r²SCAN, against HSE06's band edges gives an antimony substitutional on tellurium in α-tellurium dioxide a min(E$_{T}$ − E$_{V}$, E$_{C}$ − E$_{T}$) for the deepest defect level of 1.22 eV, an acceptor level position above E$_{v}$ of 1.22 eV, a classical energy barrier to non-radiative capture at the defect of 1.13 eV and an E$_{peak}$ of the acceptor emission of 2.03 eV.